r2SCAN, harmonic, at constant volume run on sodium copper hydride NaCuH3 (I4/mcm) finished: harmonic heat capacity at 298 K by r2SCAN = 67.0 J/(mol K)